Calculated properties

crystal, symmetry, functional, result
Ta2Nb2Mn, "I4/mmm, #139", r²SCAN, modulus of the niobium nuclear quadrupole coupling e²Qq/h 18.2 MHz; highest ν_NQR(Nb) 3.03 MHz; main component Vzz of the EFG tensor at Mn -3.45 ×10²¹ V/m²; ηQ(Mn) 0.00; modulus of the manganese nuclear quadrupole coupling e²Qq/h 27.5 MHz; highest ν_NQR(Mn) 8.26 MHz
La2YInO, "P4/mmm, #123", r2SCAN+rVV10, modulus of the oxygen nuclear quadrupole coupling e²Qq/h 0.412 MHz; highest ν_NQR(O) 0.124 MHz
RbTl3Cr2Cl9, P-3m1, r2SCAN+U+rVV10, modulus of the chromium nuclear quadrupole coupling e²Qq/h 20.0 MHz; highest ν_NQR(Cr) 10.0 MHz
Na3Sc3UTe8, "R-3m, #166", r2SCAN+rVV10, modulus of the scandium nuclear quadrupole coupling e²Qq/h 2.78 MHz; highest ν_NQR(Sc) 0.594 MHz
BiAsS3, "Pnma, #62", r2SCAN+rVV10, modulus of the arsenic nuclear quadrupole coupling e²Qq/h 119 MHz; highest ν_NQR(As) 59.5 MHz
ordered Sr0.5Ca0.5GeN2, "I-4, #82", r²SCAN, modulus of the calcium nuclear quadrupole coupling e²Qq/h 5.49 MHz; highest ν_NQR(Ca) 1.18 MHz; main component Vzz of the EFG tensor at N 4.49 ×10²¹ V/m²; ηQ(N) 0.47; modulus of the nitrogen nuclear quadrupole coupling e²Qq/h 2.22 MHz; highest ν_NQR(N) 1.92 MHz
CoPd2Te2, "Ibam, #72", r²SCAN, modulus of the palladium nuclear quadrupole coupling e²Qq/h 53.9 MHz; highest ν_NQR(Pd) 14.4 MHz; main component Vzz of the EFG tensor at Te -10.6 ×10²¹ V/m²; ηQ(Te) 0.14
Gd2Re2C3, "C2/m, #12", r²SCAN, modulus of the rhenium nuclear quadrupole coupling e²Qq/h 1795 MHz; highest ν_NQR(Re) 532 MHz
Mn5Al2B2, Cmce, r²SCAN, modulus of the boron nuclear quadrupole coupling e²Qq/h 0.155 MHz; highest ν_NQR(B) 0.078 MHz
MgAu5In2, I4/mmm, r²SCAN, modulus of the indium nuclear quadrupole coupling e²Qq/h 21.4 MHz; highest ν_NQR(In) 3.57 MHz
Ag6InSb, "P-6m2, #187", r²SCAN, modulus of the antimony nuclear quadrupole coupling e²Qq/h 78.8 MHz; highest ν_NQR(Sb) 23.6 MHz
Ba2SrGe6, Immm, r²SCAN, modulus of the strontium nuclear quadrupole coupling e²Qq/h 6.54 MHz; highest ν_NQR(Sr) 1.09 MHz